Computed values

triclinic OsTlCl5 (space group P-1)
functional: HSE
computed smallest valence-to-conduction band separation at the same k-point: 1.51 eV

orthorhombic TiYKO4 (space group Pbcm)
functional: HSE
computed smallest valence-to-conduction band separation at the same k-point: 4.03 eV
computed E_g^SOC: 4.03 eV

orthorhombic NaO3 (space group Imm2)
functional: HSE
computed smallest valence-to-conduction band separation at the same k-point: 3.46 eV

triclinic C14H20BClFeOSn (space group P-1)
functional: r2SCAN+rVV10
computed smallest valence-to-conduction band separation at the same k-point: 2.94 eV
computed E_g^SOC: 2.90 eV